At the r2SCAN level, Sr8In2P (space group No. 12) shows a unit cell volume of 986.0 Å³ and a number of formula units Z of 2.